At the r2SCAN+rVV10 level, RbYbBr3 (#62) shows a formation energy relative to the convex hull of 9 meV/atom, an E_coh of 3.64 eV per atom, a mass density of 4.87 g/cm^3 and a spin-orbit-corrected formation energy per atom of -2.108 eV per atom.
At the r2SCAN+rVV10 level, P2Se (#11) shows a formation energy relative to the convex hull of 38 meV/atom, an E_coh of 3.28 eV per atom and a mass density of 3.67 g/cm^3.
According to r2SCAN+rVV10, RuC4O4 (#72) has a formation energy relative to the convex hull of 230 meV/atom, an E_coh of 6.13 eV per atom and a mass density of 2.61 g/cm^3.
According to r2SCAN+rVV10, K3Pm3ZrS8 (#166) (remark: 4f levels left out) has a formation energy relative to the convex hull of 19 meV/atom and a mass density of 3.58 g/cm^3.
According to r2SCAN+rVV10, C7H13N3O3 (#4) has a formation energy relative to the convex hull of 102 meV/atom, an E_coh of 4.54 eV per atom and a mass density of 1.43 g/cm^3.
At the r²SCAN level, Nb2Ru3Sn2 (R3m) shows a formation energy relative to the convex hull of 0.0 meV/atom, an E_coh of 5.85 eV per atom, a mass density of 9.84 g/cm^3 and a spin-orbit-corrected formation energy per atom of -0.381 eV per atom.
According to r2SCAN+U+rVV10, Rb6MnCl8 (#225) has a formation energy relative to the convex hull of 36 meV/atom and a mass density of 2.66 g/cm^3.
At the r²SCAN level, Ca3La2Ge4 (#14) shows a formation energy relative to the convex hull of 0.0 meV/atom, an E_coh of 4.19 eV per atom and a mass density of 4.77 g/cm^3.